Computed values

[PBEsol+DMFT] cubic TiTaNbRh (1 1 0) surface (#216), 8.9 Å film: electronic specific-heat coefficient γ = 14.856 mJ/(mol K²)
[r2SCAN meta-GGA] tetragonal TaNb2Zn (#123): energy above the convex hull = 57 meV atom⁻¹, E_coh = 5.61 eV per atom, Fermi-level density of states = 0.83 per eV per atom, unrenormalised electronic heat capacity coefficient = 7.84 mJ/(mol K²), crystallographic density Dx = 10.55 g/cm^3, SOC-corrected formation energy = -0.041 eV per atom
[PET-OMAD-S (machine-learned potential)] cubic Nb (niobium) (#227): frequency of the lowest Γ-point optical mode (negative values denote imaginary frequencies) = 110.4 cm⁻¹, mean coefficient of linear thermal expansion at T = 300 K = 7.208 ppm/°C, heat-capacity-weighted average of the mode Grüneisen parameters at 300 K = 1.578, Cp(300 K) = 24.18 J/(mol K), absolute entropy at 298.15 K = 37.92 J/(mol K) [measured: Nb (Im-3m): Grüneisen parameter = 1.7, standard entropy = 36.5 J/(mol K) (298 K); Nb (bcc, Im-3m): linear thermal expansion coefficient = 7.1 10⁻⁶/K (298 K); Nb (phase not stated): heat capacity = 24.6 J/(mol K) (300 K, labelled Cv in source)]
[r2SCAN+rVV10] amorphous Ge-Te-Sb-Sn (30 at.% Te, 15 at.% Sb and 5 at.% Sn, balance Ge) (remark: a learned potential made the glass): S_vib at T = 300 K = 5.18 k_B per atom, zero-point energy per atom = 23.4 meV atom⁻¹